Simulation summary

crystal  symmetry  case  theory  remark  result
bixbyite In2O3  Ia-3, no. 206  H–C defect pair (H(i)–C(O))  HSE06  C_O–H_i(+7) may not be converged  M_tot (q = +7) 0 Bohr magnetons
m-HfO2  -  Ta dopant on a Hf site  HSE06  -  M_tot (q = +1) 0 Bohr magnetons; M_tot (q = 0) 1 Bohr magnetons; M_tot (q = -1) 2 Bohr magnetons